First-principles data

* Cu3PSe3S (Cm): r²SCAN (remark: signs depend on the cell's orientation) piezoelectric charge constant (d11) -1.4 pC/N, piezoelectric charge constant (d12) -0.3 pC/N, piezoelectric charge constant (d13) 1.3 pC/N, piezoelectric charge constant (d15) -0.5 pC/N, piezoelectric charge constant (d24) 2.7 pC/N, piezoelectric charge constant (d26) 1.1 pC/N